Calculated properties

Task: estimate the GGA-PBEsol result for MgLi₂GeO₄ in #12.
Answer: volume of the unit cell (Z = 2) 140.9 Å³

Q: What does r²SCAN give for Ba₃ClF₅ in #123?
A: The conventional cell volume is 192.7 Å³ and the number of formula units Z is 1.

Task: estimate the r2SCAN+rVV10 result for CoVTe4 in P2/m.
Answer: volume of the unit cell (6 atoms) 146.3 Å³

Task: estimate the MACE-MPA-0 (machine-learned potential) result for PtRb₃O₂ in #136.
Answer: volume of the unit cell 310.3 Å³ and number of atoms in the cell 12

Task: estimate the r²SCAN result for klockmannite CuSe.
Answer: unit cell volume 238.8 Å³, number of formula units Z 6 and volume per atom 19.90 Å³

Q: What does r²SCAN give for Al₂Ti in #59?
A: The cell volume (6 atoms) is 98.20 Å³ and the volume per atom is 16.37 Å³.

Task: estimate the SevenNet-0+D3(BJ) (machine-learned potential) result for Cu₂BaO₂ in #141.
Answer: unit-cell volume (20 atoms) 327.9 Å³

Task: estimate the rigid-ion Morse (force field) result for MgZn5O6 in P-4m2.
Answer: unit cell volume 140.8 Å³, number of formula units Z 1 and volume per atom 11.73 Å³